First-principles data

Sn2In2Te5 (P3m1) (P3m1 order with 36% unlike pairs) was studied in MACE-MPA-0 (machine-learned potential) (remark: doubtful: it includes the strain energy of another functional's geometry), where its energy relative to the P-3m1 order with 29% unlike pairs equals 2.053 meV/atom.
orthorhombic KAuO2(010)/tetragonal CuGaSe2(101) was studied in r²SCAN+rVV10 with HSE06 band edges, where its valence offset (film less substrate) equals -0.202 eV and its conduction offset (film less substrate) equals 1.33 eV.
YFe4P12 (Im-3) was studied in r²SCAN, where its reflectance (450 nm) equals 45 %, its reflectance (550 nm) equals 47 %, its reflectance (633 nm) equals 48 % and its reflectance (650 nm) equals 48 %.
DyZn12 (I4/mmm) was studied in r²SCAN, where its bulk modulus equals 96 GPa.
Within r²SCAN, MgRh8Sn2 (Immm) is found to have a calculated band gap of 0.00 eV.
Within r²SCAN, Ni2RhGe (P4/mmm) is found to have a reflectance (450 nm) of 65 %, a reflectance (550 nm) of 63 %, a reflectance (633 nm) of 63 % and a reflectance (650 nm) of 63 %.
Within r²SCAN+D3(BJ), a neutral Hf-on-Te antisite in Hf3ZrSe6Te2 (P2/m) (24-atom cell) is found to have a mean outward shift of the defect site's first shell of neighbours of -0.170 Å and a largest shift of a host atom of 0.312 Å.
Sr2MnHfSe5 (Cmc2_1) (absolute temperature 300 K) was studied in r²SCAN+rVV10, where its median speed (heat carriers along the worst direction) equals 1.1 km/s and its median lifetime (heat carriers along the worst direction) equals 12 ps.
C13H18ClNO2S (P-1) was studied in r²SCAN+rVV10, where its mean Bader charge (C) equals 0.02 e, its mean Bader charge (H) equals 0.06 e, its mean Bader charge (O) equals -1.39 e, its mean Bader charge (N) equals -1.44 e, its mean Bader charge (S) equals 3.20 e and its mean Bader charge (Cl) equals -0.32 e.
Within r²SCAN, Y2Cu2Au (C2/m) is found to have an electrons per atom (filled shells, Y 4d) of 2.1, a band centre from the Fermi level (filled shells, Y 4d) of -2.21 eV, an electrons per atom (filled shells, Cu 3d) of 9.7, a band centre from the Fermi level (filled shells, Cu 3d) of -3.13 eV, an electrons per atom (filled shells, Au 5d) of 9.6 and a band centre from the Fermi level (filled shells, Au 5d) of -5.48 eV.
ZnCoF6 (R-3) was studied in r²SCAN+U, where its rms displacement at 298 K (Zn, c) equals 0.088 Å, its rms displacement at 298 K (Zn, perpendicular to c) equals 0.092 Å, its rms displacement at 298 K (Co, c) equals 0.073 Å, its rms displacement at 298 K (Co, perpendicular to c) equals 0.078 Å, its rms displacement at 298 K (F, c) equals 0.109 Å and its rms displacement at 298 K (F, perpendicular to c) equals 0.107 Å.
TiVO3 (Pna2_1) was studied in r²SCAN+U with independent particles and r²SCAN+U's gap, where its spread of the onset of absorption between polarisations equals 0.01 eV, its electronic permittivity by independent particles equals 7.92, its absorption coefficient at 589 nm equals 24.31 per μm and its limiting solar efficiency of a film 30 nm thick equals 14.1 %.
ordered CdTe0.25S0.75 (P-43m) was studied in r²SCAN, where its bulk modulus equals 54 GPa.
Within r²SCAN with spin–orbit coupling, conduction electrons in Ga2Se2S (Cc) is found to have a highest power factor over relaxation time (with a coefficient of at least 100 microvolt per K, 300 K) of 1.9 ×10¹⁰ W/(m K² s) and a highest power factor over relaxation time (with a coefficient of at least 100 microvolt per K, 600 K) of 5.1 ×10¹⁰ W/(m K² s).
Within r²SCAN, ThAgIn (P6_3/mmc) is found to have a states at Fermi level with spin-orbit coupling of 0.73 per eV per atom.
CaLa2PtO6 (P21/c) (at 300 K) was studied in r²SCAN, where its median free path (heat carriers) equals 34 nm, its median speed (heat carriers) equals 2.7 km/s and its median lifetime (heat carriers) equals 11 ps.
LiScPu2O8 (Cmmm) was studied in r²SCAN, where its sizes of spin moments (with spin-orbit coupling, Pu) equals 1.79 μB.
Within r²SCAN, CoPdPt (Cmcm) is found to have a field gradient Vzz (Co) of -2.97 ×10²¹ V/m², a field gradient's asymmetry (Co) of 0.64, a quadrupole coupling size (Co) of 30.1 MHz, a highest NQR line (Co) of 6.18 MHz, a field gradient Vzz (Pd) of 2.39 ×10²¹ V/m² and a field gradient's asymmetry (Pd) of 0.14.
Ti2MoPd3Ge3 (Amm2) was studied in HSE03, where its calculated band gap equals 0.00 eV.
RbAgTiBr6 (P312) was studied in r²SCAN with spin–orbit coupling, where its r2SCAN gap with the coupling equals 1.05 eV.
Within HSE06, ordered TaSi0.5Ge0.5 (Amm2) (remark: doubtful) is found to have a mean Fermi velocity of 6.221 10⁵ m/s.
Within r²SCAN+rVV10, K2Ag2ZrSe4 (C222) is found to have a bulk over shear modulus of 2.68, a longitudinal sound speed of 2.96 km/s, a transverse sound speed of 1.48 km/s, a mean sound speed of 1.66 km/s, a Debye temperature of 162 K and a minimum lattice thermal conductivity of 0.35 W/(m K).
Within r²SCAN, Sc4Ru3Rh (I4/mmm) is found to have an energy of formation of -0.71 eV per atom.
Within r²SCAN, MnFePtNi5 (Amm2) is found to have a longitudinal speed of sound in a polycrystal of 5.617 km/s, a transverse speed of sound in a polycrystal of 3.063 km/s and an elastic Debye temperature of 447.5 K.
Within r²SCAN, BaPb2MgCd4O8 (I4/mmm) is found to have an energy of formation of -1.47 eV per atom.
CoNb2O6 (P4_2/mnm) was studied in r²SCAN+U, where its largest atomic moment equals 2.62 μB, its magnetisation equals 0.00 T and its lead of parallel spins over the best other order equals -3 meV per magnetic atom.
YOsB4 (Pbam) was studied in r²SCAN, where its states at Fermi level with spin-orbit coupling equals 0.14 per eV per atom and its cohesive energy with spin-orbit coupling equals 6.73 eV/atom.
Tm2Ge2O7 (P41212) was studied in r²SCAN, where its mean electron mass equals 0.44 electron masses.
Hg5SeS4 (P3m1) was studied in r²SCAN+rVV10, where its shear modulus equals 13 GPa and its Young's modulus equals 36 GPa.
Within HSE06, rutile-type CoF2 is found to have a net moment of 0.00 μB per atom.
Within r²SCAN+U and PBEsol+U, Sr3Cr2TiO9 (C2) is found to have a static permittivity of 74.6.
Ni3CuP8 (C2/m) (spin-orbit: if heavy) was studied in phonons alone in r²SCAN, at 300 K, where its phonon-limited resistivity at 300 K in r2SCAN, with any correction for spin-orbit coupling equals 18.70 μΩ cm and its mean free path of electrons at 300 K in r2SCAN, with any correction for spin-orbit coupling equals 12.5 nm.